Calculated properties

| Formula | Method | Unit cell volume [Å³] | Number of atoms in the cell | Volume per atom [Å³] |
|---|---|---|---|---|
| wurtz-stannite Ag2ZnSiS4 | GGA-PBEsol | 322.1 | 16 | 20.13 |